{"compound": "monoclinic Mg4Ga5", "space_group": "C2/m, #12", "method": "DFT (r2SCAN)", "g(EF) [per eV per atom]": 0.29}
{"compound": "orthorhombic Ba2Pd2Ag", "space_group": "Immm, #71", "method": "DFT (r2SCAN)", "g(EF) [per eV per atom]": 0.38}